DFT results

r²SCAN gives Be4ON2 [Fd-3m, cubic] a density of 2.74 g/cm³, an energy above competing phases of 192 meV/atom and a cohesive energy of 5.47 eV/atom.
r2SCAN+rVV10 gives NaCuFe2O4 [P2_1, monoclinic] a density of 3.96 g/cm³, an energy above competing phases of 89 meV/atom and a cohesive energy of 4.77 eV/atom.
r2SCAN+U+rVV10 predicts that NiPdCl4 [P2_1/m, monoclinic] has a density of 4.06 g/cm³ and an energy above competing phases of 37 meV/atom.
r2SCAN+rVV10 gives CsHg4BrCl4 [C2/m, monoclinic] a density of 6.57 g/cm³, an energy above competing phases of 23 meV/atom and a cohesive energy of 2.03 eV/atom.
r2SCAN+rVV10 predicts that PdTeSe [P3m1, trigonal] has a density of 7.88 g/cm³, an energy above competing phases of -4 meV/atom, a cohesive energy of 3.56 eV/atom and a states at Fermi level of 0.43 per eV per atom.
PBE gives NaHF2 [I-42d, tetragonal] a density of 1.52 g/cm³, an energy above competing phases of 55 meV/atom and a cohesive energy of 3.61 eV/atom. As measured, NaHF2 (R-3m) has a density of 2.14 g/cm³.
r²SCAN gives Li4BaSr [F-43m, cubic] a density of 2.03 g/cm³, an energy above competing phases of 14 meV/atom, a cohesive energy of 1.68 eV/atom and a states at Fermi level of 0.68 per eV per atom.
r2SCAN+rVV10 predicts that LaPdSb [P6_3mc, hexagonal] has a density of 8.09 g/cm³, an energy above competing phases of -96 meV/atom, a cohesive energy of 5.09 eV/atom and a states at Fermi level of 0.13 per eV per atom.
PBE predicts that HfTaRu2 [Fm-3m, cubic] (spin-paired calculation) has a density of 14.13 g/cm³, a cohesive energy of 7.54 eV/atom and a states at Fermi level of 0.86 per eV per atom.
r2SCAN+D4 gives HgAsO3 [P-31m, trigonal] a density of 6.89 g/cm³ and an energy above competing phases of -16 meV/atom.
r²SCAN gives Cu5Fe3S6Cl2 [P6_3mc, hexagonal] a density of 4.22 g/cm³, an energy above competing phases of 11 meV/atom and a cohesive energy of 3.92 eV/atom.
r²SCAN gives CsCuO2 [Cmcm, orthorhombic] a density of 4.33 g/cm³, an energy above competing phases of -82 meV/atom and a cohesive energy of 3.71 eV/atom.
r²SCAN predicts that ScPtGe [Pnma, orthorhombic] has a density of 9.97 g/cm³, a cohesive energy of 5.68 eV/atom and a states at Fermi level of 0.366 per eV per atom.
r2SCAN+U predicts that BaFeGaO4 [P63] has a density of 4.78 g/cm³ and an energy above competing phases of 47 meV/atom.
r2SCAN+rVV10 gives Rb2MgHgBr6 [C2/m] a density of 4.83 g/cm³, an energy above competing phases of 28 meV/atom and a cohesive energy of 2.77 eV/atom.
r2SCAN+rVV10 predicts that Rb2Zn3SiP4 [C222, orthorhombic] has a density of 3.91 g/cm³, an energy above competing phases of 13 meV/atom and a cohesive energy of 3.05 eV/atom.
r2SCAN+rVV10 gives Cs3Mn2GeCl9 [P-3m1] a density of 3.69 g/cm³, an energy above competing phases of 15 meV/atom and a cohesive energy of 3.55 eV/atom.
r²SCAN predicts that NaSbSe2 [Fd-3m] has a density of 4.89 g/cm³, an energy above competing phases of 37 meV/atom and a cohesive energy of 2.89 eV/atom. When NaSbSe2 (β, NaCl type, high-temperature modification, Fm-3m) is measured, the density is 4.73 g/cm³ (X-ray density).
r²SCAN predicts that LiMnNi2 [Fm-3m, cubic] has a density of 6.52 g/cm³, an energy above competing phases of 91 meV/atom, a cohesive energy of 3.61 eV/atom and a states at Fermi level of 0.41 per eV per atom.
r²SCAN gives SrMgSnS4 [I-4, tetragonal] a density of 3.28 g/cm³ and an energy above competing phases of 44 meV/atom.
PBE gives CsB2F7 [Fdd2, orthorhombic] a density of 2.18 g/cm³, an energy above competing phases of 19 meV/atom and a cohesive energy of 5.07 eV/atom.
r2SCAN+D4 predicts that LiBiTe2 [Fdd2, orthorhombic] has a density of 6.48 g/cm³ and an energy above competing phases of 46 meV/atom.
r2SCAN+rVV10 gives HfBCl [P-3m1, trigonal] a density of 8.24 g/cm³, a cohesive energy of 6.26 eV/atom and a states at Fermi level of 0.20 per eV per atom.
r2SCAN+rVV10 predicts that MgNb2N [P6_3/mmc, hexagonal] has a density of 6.04 g/cm³, an energy above competing phases of 237 meV/atom, a cohesive energy of 5.63 eV/atom and a states at Fermi level of 0.52 per eV per atom.